First-principles data

the P-43m Cu3TaTe4(100)/Fm-3m PbSe(100) interface was studied in r²SCAN+rVV10, where its work of separation equals 0.638 J/m², its shortest distance across equals 2.34 Å and its interface dipole equals -0.292 eV. Within r²SCAN+rVV10, the Cmcm SrSn(111)/Fd-3m NdPt2(110) interface is found to have a work of separation of 2.21 J/m², a shortest distance across of 2.59 Å and a contact potential of -0.20 eV. Within r²SCAN+rVV10, the Fm-3m Au(100)/P-3m1 La2O2Se(01-11) interface, fit 2 (remark: this method failed a lab check: work of separation) is found to have a work of separation of 0.965 J/m². Within r²SCAN+rVV10, the Fm-3m InTe(111)/Fd-3m YNi2(111) interface is found to have a work of separation of 2.62 J/m², a shortest distance across of 2.47 Å and a contact potential of 1.75 eV. the P-3m1 PtSe2(0001)/F-43m ZnSe(110) interface was studied in r²SCAN+rVV10 (remark: this method failed a lab check: work of separation), where its work of separation equals 0.22 J/m². Within r²SCAN+rVV10, the P4/nmm CaHBr(001)/Fm-3m PbS(100) interface is found to have a work of separation of 0.250 J/m², a shortest distance across of 3.56 Å and an interface dipole of 0.0636 eV. Within r²SCAN+rVV10, P-4m2 CdZnTe2(100) [zincblende (110)] on F-43m CdTe(110) is found to have a work of separation of 0.784 J/m², a shortest distance across of 2.65 Å and an interface dipole of 0.0906 eV. Within r²SCAN+rVV10, the R-3m KErS2(10-14)/F-43m InP(110) interface is found to have a work of separation of 0.588 J/m², a shortest distance across of 2.65 Å and an interface dipole of -1.08 eV. Within r²SCAN+rVV10, the R-3m SmSI(0001)/Cmce P(010) interface is found to have a work of separation of 0.23 J/m², a shortest distance across of 3.68 Å and an interface dipole of -0.13 eV. Within r²SCAN+rVV10, the Pnma SrCaSi(100)/R-3c Al2O3(01-12) interface, fit 2 is found to have a work of separation of 1.06 J/m², a shortest distance across of 2.33 Å and an interface dipole of -1.05 eV. Within r²SCAN+rVV10, the P4/mmm PdHg(101)/R-3 CaPdF6(01-12) interface (remark: this method failed a lab check: work of separation) is found to have a work of separation of 1.10 J/m². the I4/mmm Ba2ZrO4(001)/F-43m TiPtSn(110) interface was studied in r²SCAN+rVV10, where its work of separation equals 1.47 J/m², its shortest distance across equals 1.87 Å and its interface dipole equals -4.07 eV. Within r²SCAN+rVV10, the Fm-3m CaSe(100)/Ia-3 Y2O3(110) interface is found to have a work of separation of 0.796 J/m², a shortest distance across of 2.28 Å and an interface dipole of 1.56 eV. the C2/m Sr2Ru3O10(10-1)/Fm-3m Co(100) interface was studied in r²SCAN+rVV10, where its work of separation equals 3.33 J/m², its shortest distance across equals 1.87 Å and its contact potential equals 0.88 eV. the Im-3m Li(100)/P6_3/mmc Be(10-11) interface, fit 4 was studied in r²SCAN+rVV10, where its work of separation equals 1.64 J/m², its shortest distance across equals 2.24 Å and its contact potential equals -2.12 eV. Within r²SCAN+rVV10, P6/mmm YSi2(11-20) on P63mc InN(10-10) (remark: this method failed a lab check: work of separation) is found to have a work of separation of 1.70 J/m². the Fdd2 TiP2S6(100)/Pnma BeAl2O4(101) interface was studied in r²SCAN+rVV10, where its work of separation equals 0.37 J/m², its shortest distance across equals 1.87 Å and its interface dipole equals 1.11 eV. Within r²SCAN+rVV10, the Fm-3m Fe3Si(111)/P6_3/mmc Zr3Al3C5(0001) interface is found to have a work of separation of 3.23 J/m², a shortest distance across of 2.34 Å and a contact potential of 1.07 eV. the Pt(111)/ThH2-type Pt2Si(112) interface was studied in r²SCAN+rVV10, where its work of separation equals 3.53 J/m², its work of adhesion (at most twice the metal's surface energy) equals 3.53 J/m², its contact angle equals 47 degrees and its spacing equals 2.05 Å. Within r²SCAN+rVV10, the F-43m SiGe(110)/C2/m PaOBr3(001) interface is found to have a work of separation of 0.23 J/m², a shortest distance across of 2.52 Å and an interface dipole of -0.42 eV. Within r²SCAN+rVV10, the P6_3/mmc Mg(0001)/Pm-3m VTc(111) interface is found to have a work of separation of 2.91 J/m², a shortest distance across of 2.65 Å and a contact potential of -0.293 eV. Within r²SCAN+rVV10, the Pmc2_1 AlInN2(110) [wurtzite (10-10)]/R-3m RbLuS2(0001) interface is found to have a work of separation of 0.367 J/m², a shortest distance across of 3.00 Å and an interface dipole of 2.17 eV. Within r²SCAN+rVV10, C2/c Cu6Sn5(110) on P6/mmm YCu5(10-10) is found to have a work of separation of 2.54 J/m², a shortest distance across of 2.34 Å and a contact potential of 0.07 eV. the P-3m1 HfS2(0001)/Pnma CuSbS2(001) interface, fit 2 was studied in r²SCAN+rVV10, where its work of separation equals 0.276 J/m², its shortest distance across equals 3.24 Å and its interface dipole equals 0.874 eV. the P6_3/mcm Hf5Ge3(10-10)/Pm-3n Nb3Sn(100) interface was studied in r²SCAN+rVV10, where its work of separation equals 3.77 J/m², its shortest distance across equals 2.51 Å and its contact potential equals 0.174 eV. the Pm-3m SrTiO3(110)/F-43m YNiSb(110) interface was studied in r²SCAN+rVV10, where its work of separation equals 1.49 J/m², its shortest distance across equals 2.02 Å and its interface dipole equals 0.28 eV. Within r²SCAN+rVV10, the F-43m BP(110)/P-4m2 AlInP2(112) [zincblende (110)] interface is found to have a work of separation of 1.68 J/m², a shortest distance across of 1.96 Å and an interface dipole of 0.853 eV. Within r²SCAN+rVV10, Mo(110) on Nb2O5(110) (B-type pentoxide structure) (remark: this method failed a lab check: a work of adhesion's change between two substrates) is found to have a work of separation of 1.87 J/m², a work of adhesion (at most twice the metal's surface energy) of 1.87 J/m² and a contact angle of 117 degrees. Within r²SCAN+rVV10, P312 SrGeTeO6(0001) on P63/mmc BaAgSb(10-10) is found to have a work of separation of 0.61 J/m², a shortest distance across of 2.32 Å and an interface dipole of -2.01 eV. Within r²SCAN+rVV10, Cmcm ScGe2(010) on Cmcm CrB(010) is found to have a work of separation of 4.25 J/m² and a shortest distance across of 2.33 Å. the TiN(001)/MnP-type NiSi(011) interface was studied in r²SCAN+rVV10, where its work of separation equals 1.65 J/m², its work of adhesion (at most twice the metal's surface energy) equals 1.65 J/m², its contact angle equals 94 degrees and its spacing equals 1.93 Å. Fd-3m SrPd2(100) on Pnma HfSi(110) was studied in r²SCAN+rVV10, where its work of separation equals 2.47 J/m², its shortest distance across equals 2.27 Å and its contact potential equals 0.05 eV.